BiGaAsO6 (space group P-31c) by r²SCAN -> main component Vzz of the EFG tensor at O -12.2 ×10²¹ V/m², asymmetry parameter η of the O EFG tensor 0.73, absolute value of the nuclear quadrupole coupling constant of oxygen 7.54 MHz, highest O NQR frequency 2.08 MHz
Ca5GaSi2 (space group I4/mcm, no. 140) by r²SCAN -> main component Vzz of the EFG tensor at Si -2.46 ×10²¹ V/m², asymmetry parameter η of the Si EFG tensor 0.81
Rb3NaMn2Br8 (space group P-3m1, no. 164) by r2SCAN+U+rVV10 -> main component Vzz of the EFG tensor at Na -0.26 ×10²¹ V/m², asymmetry parameter η of the Na EFG tensor 0.00, absolute value of the nuclear quadrupole coupling constant of sodium 0.656 MHz, highest Na NQR frequency 0.328 MHz, main component Vzz of the EFG tensor at Mn -3.35 ×10²¹ V/m², asymmetry parameter η of the Mn EFG tensor 0.00
ZnIn2GaSn2 (space group Ibam, no. 72) by r²SCAN -> main component Vzz of the EFG tensor at Sn 3.33 ×10²¹ V/m², asymmetry parameter η of the Sn EFG tensor 0.83
La3In3AlGe2 (space group P-62m) by r²SCAN -> main component Vzz of the EFG tensor at La 7.07 ×10²¹ V/m², asymmetry parameter η of the La EFG tensor 0.18, absolute value of the nuclear quadrupole coupling constant of lanthanum 35.2 MHz, highest La NQR frequency 7.52 MHz, main component Vzz of the EFG tensor at In -5.22 ×10²¹ V/m², asymmetry parameter η of the In EFG tensor 0.12
La2Co4AlGe3 (space group P-4m2) by r²SCAN -> main component Vzz of the EFG tensor at La 4.45 ×10²¹ V/m², asymmetry parameter η of the La EFG tensor 0.52, absolute value of the nuclear quadrupole coupling constant of lanthanum 22.2 MHz, highest La NQR frequency 4.62 MHz, main component Vzz of the EFG tensor at Al -2.11 ×10²¹ V/m², asymmetry parameter η of the Al EFG tensor 0.01
SrSnS2 (space group P4/mmm) by r2SCAN+rVV10 -> main component Vzz of the EFG tensor at Sr 0.31 ×10²¹ V/m², asymmetry parameter η of the Sr EFG tensor 0.00, absolute value of the nuclear quadrupole coupling constant of strontium 2.30 MHz, highest Sr NQR frequency 0.384 MHz, main component Vzz of the EFG tensor at Sn -0.23 ×10²¹ V/m², asymmetry parameter η of the Sn EFG tensor 0.00
Cr2Rh3Zn (space group Pmmm) by r²SCAN -> main component Vzz of the EFG tensor at Cr -1.12 ×10²¹ V/m², asymmetry parameter η of the Cr EFG tensor 0.04, absolute value of the nuclear quadrupole coupling constant of chromium 4.07 MHz, highest Cr NQR frequency 2.04 MHz, main component Vzz of the EFG tensor at Zn -1.09 ×10²¹ V/m², asymmetry parameter η of the Zn EFG tensor 0.81
HfTa2Mo (space group Immm, no. 71) by r²SCAN -> main component Vzz of the EFG tensor at Hf 10.8 ×10²¹ V/m², asymmetry parameter η of the Hf EFG tensor 0.82, absolute value of the nuclear quadrupole coupling constant of hafnium 883 MHz, highest Hf NQR frequency 176 MHz, main component Vzz of the EFG tensor at Ta 4.12 ×10²¹ V/m², asymmetry parameter η of the Ta EFG tensor 0.77
KCu3P3O8F6 (space group C2/c, no. 15) by r2SCAN+U -> main component Vzz of the EFG tensor at K -2.98 ×10²¹ V/m², asymmetry parameter η of the K EFG tensor 0.09, absolute value of the nuclear quadrupole coupling constant of potassium 4.35 MHz, highest K NQR frequency 2.18 MHz
K2Au2Se3 (space group C2/c, no. 15) by r2SCAN+rVV10 -> main component Vzz of the EFG tensor at K -0.53 ×10²¹ V/m², asymmetry parameter η of the K EFG tensor 0.50, absolute value of the nuclear quadrupole coupling constant of potassium 0.771 MHz, highest K NQR frequency 0.401 MHz
TlGaHfBr6 (space group P-31c, no. 163) by r2SCAN+rVV10 -> main component Vzz of the EFG tensor at Tl 2.20 ×10²¹ V/m², asymmetry parameter η of the Tl EFG tensor 0.00, main component Vzz of the EFG tensor at Ga 0.81 ×10²¹ V/m², asymmetry parameter η of the Ga EFG tensor 0.00, absolute value of the nuclear quadrupole coupling constant of gallium 3.34 MHz, highest Ga NQR frequency 1.67 MHz
Y2Pt5Cu2Ga (space group P4/mbm) by r²SCAN -> main component Vzz of the EFG tensor at Y -4.28 ×10²¹ V/m², asymmetry parameter η of the Y EFG tensor 0.26, main component Vzz of the EFG tensor at Cu -4.34 ×10²¹ V/m², asymmetry parameter η of the Cu EFG tensor 0.40, absolute value of the nuclear quadrupole coupling constant of copper 23.1 MHz, highest Cu NQR frequency 11.8 MHz
Sc4NiAu2Zn (space group R-3m, no. 166) by r²SCAN -> main component Vzz of the EFG tensor at Ni 0.72 ×10²¹ V/m², asymmetry parameter η of the Ni EFG tensor 0.00, absolute value of the nuclear quadrupole coupling constant of nickel 2.82 MHz, highest Ni NQR frequency 1.41 MHz, main component Vzz of the EFG tensor at Zn -1.24 ×10²¹ V/m², asymmetry parameter η of the Zn EFG tensor 0.00
Y2Ru5SiB2 (space group P4/mbm) by r²SCAN -> main component Vzz of the EFG tensor at Y 12.9 ×10²¹ V/m², asymmetry parameter η of the Y EFG tensor 0.66, main component Vzz of the EFG tensor at Si 3.07 ×10²¹ V/m², asymmetry parameter η of the Si EFG tensor 0.00, main component Vzz of the EFG tensor at B 0.09 ×10²¹ V/m², asymmetry parameter η of the B EFG tensor 0.10
EuZnPH (space group P63mc, no. 186) by r²SCAN -> main component Vzz of the EFG tensor at Eu -1.32 ×10²¹ V/m², asymmetry parameter η of the Eu EFG tensor 0.00, absolute value of the nuclear quadrupole coupling constant of europium 28.9 MHz, highest Eu NQR frequency 8.66 MHz, main component Vzz of the EFG tensor at Zn -0.53 ×10²¹ V/m², asymmetry parameter η of the Zn EFG tensor 0.00
ReO3Cl (space group P21/c) by r2SCAN+rVV10 -> main component Vzz of the EFG tensor at Re -6.12 ×10²¹ V/m², asymmetry parameter η of the Re EFG tensor 0.72, absolute value of the nuclear quadrupole coupling constant of rhenium 287 MHz, highest Re NQR frequency 79.6 MHz, main component Vzz of the EFG tensor at Cl 17.2 ×10²¹ V/m², asymmetry parameter η of the Cl EFG tensor 0.03
CsZnPuCl6 (space group P312, no. 149) by r2SCAN+U -> main component Vzz of the EFG tensor at Cs -5.50 ×10²¹ V/m², asymmetry parameter η of the Cs EFG tensor 0.06, absolute value of the nuclear quadrupole coupling constant of cesium 0.456 MHz, highest Cs NQR frequency 0.098 MHz, main component Vzz of the EFG tensor at Zn -0.40 ×10²¹ V/m², asymmetry parameter η of the Zn EFG tensor 0.71
AgWCl6 (space group P-1) by r2SCAN+U+rVV10 -> main component Vzz of the EFG tensor at Ag -3.02 ×10²¹ V/m², asymmetry parameter η of the Ag EFG tensor 0.82, main component Vzz of the EFG tensor at W 26.3 ×10²¹ V/m², asymmetry parameter η of the W EFG tensor 0.26
LaPd4Si2 (space group P42/mnm, no. 136) by r²SCAN -> main component Vzz of the EFG tensor at La -6.36 ×10²¹ V/m², asymmetry parameter η of the La EFG tensor 0.05, absolute value of the nuclear quadrupole coupling constant of lanthanum 31.7 MHz, highest La NQR frequency 6.79 MHz, main component Vzz of the EFG tensor at Pd -4.08 ×10²¹ V/m², asymmetry parameter η of the Pd EFG tensor 0.94
Hf2TiIr3 (space group Immm, no. 71) by r²SCAN -> main component Vzz of the EFG tensor at Ti -2.01 ×10²¹ V/m², asymmetry parameter η of the Ti EFG tensor 0.79
CaSn5Br12 (space group C2/m) by r2SCAN+rVV10 -> main component Vzz of the EFG tensor at Ca 0.61 ×10²¹ V/m², asymmetry parameter η of the Ca EFG tensor 0.01, absolute value of the nuclear quadrupole coupling constant of calcium 0.599 MHz, highest Ca NQR frequency 0.128 MHz
PrCoC2 (space group Cc) by r²SCAN -> main component Vzz of the EFG tensor at Co -4.50 ×10²¹ V/m², asymmetry parameter η of the Co EFG tensor 0.39, absolute value of the nuclear quadrupole coupling constant of cobalt 45.7 MHz, highest Co NQR frequency 9.63 MHz
V3Zn3Al (space group P63/m, no. 176) by r²SCAN -> main component Vzz of the EFG tensor at V -1.77 ×10²¹ V/m², asymmetry parameter η of the V EFG tensor 0.97, absolute value of the nuclear quadrupole coupling constant of vanadium 2.22 MHz, highest V NQR frequency 0.428 MHz, main component Vzz of the EFG tensor at Zn -4.09 ×10²¹ V/m², asymmetry parameter η of the Zn EFG tensor 0.15
Ca2YCu2 (space group P4/mbm, no. 127) by r²SCAN -> main component Vzz of the EFG tensor at Ca -1.49 ×10²¹ V/m², asymmetry parameter η of the Ca EFG tensor 0.82, absolute value of the nuclear quadrupole coupling constant of calcium 1.47 MHz, highest Ca NQR frequency 0.292 MHz, main component Vzz of the EFG tensor at Y 2.74 ×10²¹ V/m², asymmetry parameter η of the Y EFG tensor 0.00
Sr2Ir2In (space group C2/c) by r²SCAN -> main component Vzz of the EFG tensor at Sr 7.67 ×10²¹ V/m², asymmetry parameter η of the Sr EFG tensor 0.74, absolute value of the nuclear quadrupole coupling constant of strontium 56.6 MHz, highest Sr NQR frequency 9.00 MHz, main component Vzz of the EFG tensor at In -14.6 ×10²¹ V/m², asymmetry parameter η of the In EFG tensor 0.63
Na3AlP2 (space group Ibam) by r²SCAN -> main component Vzz of the EFG tensor at Al -0.114 ×10²¹ V/m², asymmetry parameter η of the Al EFG tensor 0.07, absolute value of the nuclear quadrupole coupling constant of aluminum 0.405 MHz, highest Al NQR frequency 0.121 MHz, main component Vzz of the EFG tensor at P -2.90 ×10²¹ V/m², asymmetry parameter η of the P EFG tensor 0.12
TlBr2Cl (space group Pnna) by r2SCAN+rVV10 -> main component Vzz of the EFG tensor at Cl 15.5 ×10²¹ V/m², asymmetry parameter η of the Cl EFG tensor 0.69, absolute value of the nuclear quadrupole coupling constant of chlorine 30.6 MHz, highest Cl NQR frequency 16.5 MHz
SrCuGaAl (space group R3m, no. 160) by r²SCAN -> main component Vzz of the EFG tensor at Al 2.33 ×10²¹ V/m², asymmetry parameter η of the Al EFG tensor 0.00, absolute value of the nuclear quadrupole coupling constant of aluminum 8.25 MHz, highest Al NQR frequency 2.47 MHz
KSrBiCl6 (space group P-31c) by r2SCAN+rVV10 -> main component Vzz of the EFG tensor at Cl 8.62 ×10²¹ V/m², asymmetry parameter η of the Cl EFG tensor 0.42, absolute value of the nuclear quadrupole coupling constant of chlorine 17.0 MHz, highest Cl NQR frequency 8.76 MHz
Li5InCl8 (space group F-43m) by r²SCAN -> main component Vzz of the EFG tensor at In 0.00 ×10²¹ V/m²
RbCoRhCl6 (space group C2, no. 5) by r2SCAN+U+rVV10 -> main component Vzz of the EFG tensor at Rb -4.57 ×10²¹ V/m², asymmetry parameter η of the Rb EFG tensor 0.01, absolute value of the nuclear quadrupole coupling constant of rubidium 14.7 MHz, highest Rb NQR frequency 7.37 MHz, main component Vzz of the EFG tensor at Co 8.44 ×10²¹ V/m², asymmetry parameter η of the Co EFG tensor 0.03